{"compound": "intermetallic Ni4RuPt3", "space_group": "C2/m, monoclinic", "method": "DFT-r2SCAN", "distance to the convex hull [meV atom⁻¹]": 67, "E_coh [eV per atom]": 5.28, "electronic DOS g(EF) [per eV per atom]": 1.19, "unrenormalized Sommerfeld coefficient γ0 [mJ/(mol K²)]": 22.32, "mass per unit volume [g/cm³]": 14.73, "spin-orbit-corrected formation energy per atom [eV per atom]": -0.034}
{"compound": "Ti6RhSe2", "space_group": "P-62m", "method": "DFT-r2SCAN", "distance to the convex hull [meV atom⁻¹]": 71, "E_coh [eV per atom]": 5.06, "electronic DOS g(EF) [per eV per atom]": 0.59, "unrenormalized Sommerfeld coefficient γ0 [mJ/(mol K²)]": 12.42, "mass per unit volume [g/cm³]": 6.30}
{"compound": "YMg2In", "space_group": "P4/mmm", "method": "DFT-r2SCAN", "distance to the convex hull [meV atom⁻¹]": 44, "E_coh [eV per atom]": 2.83, "electronic DOS g(EF) [per eV per atom]": 0.50, "unrenormalized Sommerfeld coefficient γ0 [mJ/(mol K²)]": 4.68, "mass per unit volume [g/cm³]": 4.30}
{"compound": "intermetallic Ti2VIn", "space_group": "P4/mmm, tetragonal", "method": "DFT-r2SCAN", "distance to the convex hull [meV atom⁻¹]": 0.0, "E_coh [eV per atom]": 4.30, "electronic DOS g(EF) [per eV per atom]": 0.67, "unrenormalized Sommerfeld coefficient γ0 [mJ/(mol K²)]": 6.36, "mass per unit volume [g/cm³]": 6.24}
{"compound": "Ca4GaSnN2", "space_group": "Amm2", "method": "DFT-r2SCAN", "distance to the convex hull [meV atom⁻¹]": 88, "E_coh [eV per atom]": 3.84, "electronic DOS g(EF) [per eV per atom]": 0.20, "unrenormalized Sommerfeld coefficient γ0 [mJ/(mol K²)]": 3.76, "mass per unit volume [g/cm³]": 3.74, "spin-orbit-corrected formation energy per atom [eV per atom]": -0.836}
{"compound": "intermetallic Rh2Ga3", "space_group": "I4/mmm, tetragonal", "method": "DFT-r2SCAN", "distance to the convex hull [meV atom⁻¹]": 103, "E_coh [eV per atom]": 4.43, "electronic DOS g(EF) [per eV per atom]": 0.59, "unrenormalized Sommerfeld coefficient γ0 [mJ/(mol K²)]": 7.00, "mass per unit volume [g/cm³]": 9.83}
{"compound": "intermetallic Ni2PtZn4", "space_group": "I4/mmm, tetragonal", "method": "DFT-r2SCAN", "distance to the convex hull [meV atom⁻¹]": 73, "E_coh [eV per atom]": 3.27, "electronic DOS g(EF) [per eV per atom]": 0.28, "unrenormalized Sommerfeld coefficient γ0 [mJ/(mol K²)]": 4.69, "mass per unit volume [g/cm³]": 9.77, "spin-orbit-corrected formation energy per atom [eV per atom]": -0.287}
{"compound": "Ba2Ag3Sb5", "space_group": "C2/c", "method": "r2SCAN+rVV10", "distance to the convex hull [meV atom⁻¹]": 96, "E_coh [eV per atom]": 3.27, "electronic DOS g(EF) [per eV per atom]": 0.37, "unrenormalized Sommerfeld coefficient γ0 [mJ/(mol K²)]": 8.7, "mass per unit volume [g/cm³]": 6.98, "spin-orbit-corrected formation energy per atom [eV per atom]": -0.482}
{"compound": "CaNi4P2 (calcium nickel phosphide)", "space_group": "P42/mnm, tetragonal", "method": "DFT-r2SCAN", "distance to the convex hull [meV atom⁻¹]": 17, "E_coh [eV per atom]": 4.64, "electronic DOS g(EF) [per eV per atom]": 0.63, "unrenormalized Sommerfeld coefficient γ0 [mJ/(mol K²)]": 10.29, "mass per unit volume [g/cm³]": 6.28}
{"compound": "SrPd2Ge2 (strontium palladium germanide)", "space_group": "P4/nmm, tetragonal", "method": "DFT-r2SCAN", "distance to the convex hull [meV atom⁻¹]": 21, "E_coh [eV per atom]": 4.26, "electronic DOS g(EF) [per eV per atom]": 0.46, "unrenormalized Sommerfeld coefficient γ0 [mJ/(mol K²)]": 5.35, "mass per unit volume [g/cm³]": 7.47}
{"compound": "intermetallic TiFe2Ir", "space_group": "P4/mmm, tetragonal", "method": "DFT-r2SCAN", "distance to the convex hull [meV atom⁻¹]": 106, "E_coh [eV per atom]": 5.66, "electronic DOS g(EF) [per eV per atom]": 0.41, "unrenormalized Sommerfeld coefficient γ0 [mJ/(mol K²)]": 3.84, "mass per unit volume [g/cm³]": 10.86, "spin-orbit-corrected formation energy per atom [eV per atom]": -0.368}
{"compound": "Zr6TiIn5", "space_group": "P2/m", "method": "DFT-r2SCAN", "distance to the convex hull [meV atom⁻¹]": 17, "E_coh [eV per atom]": 4.60, "electronic DOS g(EF) [per eV per atom]": 0.71, "unrenormalized Sommerfeld coefficient γ0 [mJ/(mol K²)]": 20.0, "mass per unit volume [g/cm³]": 7.42}
{"compound": "intermetallic Y2MgNi4Sn3", "space_group": "P-4m2, tetragonal", "method": "DFT-r2SCAN", "distance to the convex hull [meV atom⁻¹]": 65, "E_coh [eV per atom]": 4.29, "electronic DOS g(EF) [per eV per atom]": 0.63, "unrenormalized Sommerfeld coefficient γ0 [mJ/(mol K²)]": 14.9, "mass per unit volume [g/cm³]": 6.99, "spin-orbit-corrected formation energy per atom [eV per atom]": -0.459}
{"compound": "VMnFeRu", "space_group": "F-43m", "method": "DFT-r2SCAN", "distance to the convex hull [meV atom⁻¹]": 111, "E_coh [eV per atom]": 4.82, "electronic DOS g(EF) [per eV per atom]": 0.93, "unrenormalized Sommerfeld coefficient γ0 [mJ/(mol K²)]": 8.76, "mass per unit volume [g/cm³]": 8.47}
{"compound": "indium(I) selenide (In2Se)", "space_group": "Cmcm, orthorhombic", "method": "r2SCAN+rVV10", "distance to the convex hull [meV atom⁻¹]": 35, "E_coh [eV per atom]": 3.07, "electronic DOS g(EF) [per eV per atom]": 0.21, "unrenormalized Sommerfeld coefficient γ0 [mJ/(mol K²)]": 1.50, "mass per unit volume [g/cm³]": 6.52, "experiment": "In2Se (phase not stated): density = 6.17 g/cm³"}
{"compound": "Mg4Ni", "space_group": "Ibam", "method": "DFT-r2SCAN", "distance to the convex hull [meV atom⁻¹]": 21, "E_coh [eV per atom]": 2.35, "electronic DOS g(EF) [per eV per atom]": 0.35, "unrenormalized Sommerfeld coefficient γ0 [mJ/(mol K²)]": 4.15, "mass per unit volume [g/cm³]": 2.65}
{"compound": "intermetallic Ce4Ni6Al23", "space_group": "C2/m, monoclinic", "method": "DFT-r2SCAN", "distance to the convex hull [meV atom⁻¹]": 0.0, "E_coh [eV per atom]": 4.35, "electronic DOS g(EF) [per eV per atom]": 0.43, "unrenormalized Sommerfeld coefficient γ0 [mJ/(mol K²)]": 33.7, "mass per unit volume [g/cm³]": 4.63}
{"compound": "Ca4MgNb3N8", "space_group": "R-3m", "method": "DFT-r2SCAN", "distance to the convex hull [meV atom⁻¹]": 49, "E_coh [eV per atom]": 5.57, "electronic DOS g(EF) [per eV per atom]": 0.15, "unrenormalized Sommerfeld coefficient γ0 [mJ/(mol K²)]": 5.6, "mass per unit volume [g/cm³]": 4.91}
{"compound": "intermetallic Ca3LaNi8", "space_group": "R3m, rhombohedral", "method": "DFT-r2SCAN", "distance to the convex hull [meV atom⁻¹]": 15, "E_coh [eV per atom]": 4.11, "electronic DOS g(EF) [per eV per atom]": 0.98, "unrenormalized Sommerfeld coefficient γ0 [mJ/(mol K²)]": 27.6, "mass per unit volume [g/cm³]": 6.59}
{"compound": "intermetallic Ca2Pd4Sn3", "space_group": "Cmce, orthorhombic", "method": "DFT-r2SCAN", "distance to the convex hull [meV atom⁻¹]": 12, "E_coh [eV per atom]": 4.11, "electronic DOS g(EF) [per eV per atom]": 0.39, "unrenormalized Sommerfeld coefficient γ0 [mJ/(mol K²)]": 8.28, "mass per unit volume [g/cm³]": 7.67, "spin-orbit-corrected formation energy per atom [eV per atom]": -0.732}
{"compound": "Cs2CePaSe4 (cesium cerium protactinium selenide)", "space_group": "P2/m, monoclinic", "method": "r2SCAN+rVV10", "distance to the convex hull [meV atom⁻¹]": 14, "E_coh [eV per atom]": 4.72, "electronic DOS g(EF) [per eV per atom]": 0.50, "unrenormalized Sommerfeld coefficient γ0 [mJ/(mol K²)]": 9.36, "mass per unit volume [g/cm³]": 5.81, "spin-orbit-corrected formation energy per atom [eV per atom]": -1.759}
{"compound": "intermetallic Yb2Pd2Cd", "space_group": "P4/mbm, tetragonal", "method": "DFT-r2SCAN", "distance to the convex hull [meV atom⁻¹]": 5, "E_coh [eV per atom]": 3.41, "electronic DOS g(EF) [per eV per atom]": 0.99, "unrenormalized Sommerfeld coefficient γ0 [mJ/(mol K²)]": 11.65, "mass per unit volume [g/cm³]": 10.26, "spin-orbit-corrected formation energy per atom [eV per atom]": -0.771}
{"compound": "Sr2Bi4Sb (strontium bismuth antimonide)", "space_group": "Fmmm, orthorhombic", "method": "r2SCAN+rVV10", "distance to the convex hull [meV atom⁻¹]": 109, "E_coh [eV per atom]": 2.95, "electronic DOS g(EF) [per eV per atom]": 0.52, "unrenormalized Sommerfeld coefficient γ0 [mJ/(mol K²)]": 8.61, "mass per unit volume [g/cm³]": 7.92, "spin-orbit-corrected formation energy per atom [eV per atom]": -0.544}
{"compound": "EuMoP2O8", "space_group": "P-1, triclinic", "method": "r2SCAN+U", "distance to the convex hull [meV atom⁻¹]": 8, "electronic DOS g(EF) [per eV per atom]": 0.57, "unrenormalized Sommerfeld coefficient γ0 [mJ/(mol K²)]": 16.2, "mass per unit volume [g/cm³]": 4.71}
{"compound": "WCrPt14", "space_group": "P4/mmm", "method": "DFT-r2SCAN", "distance to the convex hull [meV atom⁻¹]": 18, "E_coh [eV per atom]": 5.88, "electronic DOS g(EF) [per eV per atom]": 0.95, "unrenormalized Sommerfeld coefficient γ0 [mJ/(mol K²)]": 35.7, "mass per unit volume [g/cm³]": 20.31, "spin-orbit-corrected formation energy per atom [eV per atom]": -0.175}
{"compound": "intermetallic TiIrPdGa", "space_group": "I-4m2, tetragonal", "method": "DFT-r2SCAN", "distance to the convex hull [meV atom⁻¹]": 21, "E_coh [eV per atom]": 5.47, "electronic DOS g(EF) [per eV per atom]": 0.15, "unrenormalized Sommerfeld coefficient γ0 [mJ/(mol K²)]": 1.36, "mass per unit volume [g/cm³]": 11.93, "spin-orbit-corrected formation energy per atom [eV per atom]": -0.777}
{"compound": "URhGe2", "space_group": "Immm", "method": "DFT-r2SCAN", "distance to the convex hull [meV atom⁻¹]": 0.0, "E_coh [eV per atom]": 5.31, "electronic DOS g(EF) [per eV per atom]": 0.65, "unrenormalized Sommerfeld coefficient γ0 [mJ/(mol K²)]": 6.12, "mass per unit volume [g/cm³]": 10.52, "spin-orbit-corrected formation energy per atom [eV per atom]": -0.641}
{"compound": "intermetallic ScCo2Al", "space_group": "Pmma, orthorhombic", "method": "DFT-r2SCAN", "distance to the convex hull [meV atom⁻¹]": 95, "E_coh [eV per atom]": 4.59, "electronic DOS g(EF) [per eV per atom]": 0.65, "unrenormalized Sommerfeld coefficient γ0 [mJ/(mol K²)]": 6.16, "mass per unit volume [g/cm³]": 5.27}
{"compound": "La2Pd4SnSi3 (lanthanum palladium tin silicide)", "space_group": "P-4m2, tetragonal", "method": "DFT-r2SCAN", "distance to the convex hull [meV atom⁻¹]": 47, "E_coh [eV per atom]": 5.04, "electronic DOS g(EF) [per eV per atom]": 0.56, "unrenormalized Sommerfeld coefficient γ0 [mJ/(mol K²)]": 13.2, "mass per unit volume [g/cm³]": 7.75, "spin-orbit-corrected formation energy per atom [eV per atom]": -0.886}
{"compound": "intermetallic Sc3Ir4Zn", "space_group": "P4/mmm, tetragonal", "method": "DFT-r2SCAN", "distance to the convex hull [meV atom⁻¹]": 3, "E_coh [eV per atom]": 6.17, "electronic DOS g(EF) [per eV per atom]": 0.26, "unrenormalized Sommerfeld coefficient γ0 [mJ/(mol K²)]": 4.80, "mass per unit volume [g/cm³]": 12.76, "spin-orbit-corrected formation energy per atom [eV per atom]": -0.893}
{"compound": "intermetallic BaSrZn2Sn2", "space_group": "P-3m1, trigonal", "method": "DFT-r2SCAN", "distance to the convex hull [meV atom⁻¹]": 0.0, "E_coh [eV per atom]": 2.84, "electronic DOS g(EF) [per eV per atom]": 0.16, "unrenormalized Sommerfeld coefficient γ0 [mJ/(mol K²)]": 2.28, "mass per unit volume [g/cm³]": 5.49, "spin-orbit-corrected formation energy per atom [eV per atom]": -0.629}
{"compound": "intermetallic SrNiBi2", "space_group": "C2/m, monoclinic", "method": "r2SCAN+rVV10", "distance to the convex hull [meV atom⁻¹]": 76, "E_coh [eV per atom]": 3.46, "electronic DOS g(EF) [per eV per atom]": 0.59, "unrenormalized Sommerfeld coefficient γ0 [mJ/(mol K²)]": 5.56, "mass per unit volume [g/cm³]": 8.62, "spin-orbit-corrected formation energy per atom [eV per atom]": -0.448}